Simulation summary

| formula | symmetry | functional | remark | result |
|---|---|---|---|---|
| Y3MgRhPt2Zn2 | Amm2 | r²SCAN | - | average Bader charge of Y 1.71 e; average Bader charge of Mg 1.45 e; average Bader charge of Rh -1.86 e; average Bader charge of Pt -2.18 e; average Bader charge of Zn -0.18 e |
| BaO-terminated BaTiO3(001) with a Sb(0001) overlayer | - | r²SCAN+rVV10 | this method failed a lab check: a work of adhesion's change between two substrates | work of separation 0.38 J/m^2; metal–substrate work of adhesion Wa (not exceeding 2σ_metal) 0.38 J/m^2 |